## CaLa2MgIr (space group P4/mmm)
DFT (r2SCAN) results
field gradient Vzz (Ca): -1.25 ×10²¹ V/m²
field gradient's asymmetry (Ca): 0.00
quadrupole coupling size (Ca): 1.24 MHz
highest NQR line (Ca): 0.265 MHz

## Ag₂Cu₅ (space group C2/m, monoclinic), neutral silver vacancy, Ag-rich
DFT (r2SCAN) results
unrelaxed formation energy: 1.11 eV
change of net moment: 0.0 μB